Calculated properties

ZrS2 (P63/mmc) by r2SCAN+rVV10 → unit cell volume (Z = 2) 134.3 Å³
PdHg2Zn (Pmm2) by MACE-MPA-0 (machine-learned potential) → unit cell volume (Z = 1) 75.51 Å³
BiSb3Se2Te4 (Pm) by PBE+D3(BJ) → unit cell volume (Z = 1) 301.0 Å³, volume per atom 30.10 Å³
Ge5Si3 (R3m) by MACE-MPA-0 (machine-learned potential) → unit cell volume (hexagonal axes) 530.4 Å³, number of atoms in the cell 24
YScCu6 (P4/mmm) by DFT-r2SCAN → unit cell volume 119.6 Å³, number of formula units Z 1
Sr2Mn2OS2F2 (I4/mmm) by DFT-PBEsol → unit cell volume (Z = 2) 290.4 Å³, volume per atom 16.13 Å³
antifluorite Mg2Sn (Fm-3m) by DFT-PBEsol → unit cell volume (12 atoms) 306.4 Å³
CoNbAl6 (C2/m) by PET-OMat-S (machine-learned potential) → unit cell volume (16 atoms) 240.2 Å³, volume per atom 15.01 Å³